## Pd3Hg2S2 (#166)
PET-OMAD, quasi-harmonic to first order (on a structure that the potential relaxed and DFT didn't) results
mean linear thermal expansion at 300 K by a learned potential: 15.2 10⁻⁶/K
thermal expansion along a at 300 K by a learned potential: 12.3 10⁻⁶/K
thermal expansion along b at 300 K by a learned potential: 12.3 10⁻⁶/K
thermal expansion along c at 300 K by a learned potential: 20.9 10⁻⁶/K